First-principles data

NbVGeC (space group P3̄m1) / r2SCAN / formation energy relative to the convex hull: 41 meV per atom / cohesive energy: 6.18 eV per atom / density of states at the Fermi level: 0.50 per eV per atom / band value of the electronic specific heat coefficient: 4.72 mJ/(mol K²) / calculated density: 7.25 g/cm^3
Ti4Mo2Ga3C3 (space group C2/c) / r2SCAN / formation energy relative to the convex hull: 5 meV per atom / cohesive energy: 5.80 eV per atom / density of states at the Fermi level: 0.33 per eV per atom / band value of the electronic specific heat coefficient: 9.2 mJ/(mol K²) / calculated density: 6.53 g/cm^3
HgTaS2 (space group R-3m) / r2SCAN+rVV10 / formation energy relative to the convex hull: 54 meV per atom / cohesive energy: 4.68 eV per atom / density of states at the Fermi level: 0.41 per eV per atom / band value of the electronic specific heat coefficient: 3.80 mJ/(mol K²) / calculated density: 8.64 g/cm^3 / heat of formation with spin-orbit effects included: -0.851 eV per atom
WNiP (space group P6̄2m) / PBEsol+DMFT / electronic specific-heat coefficient γ: 6.204 mJ/(mol K²)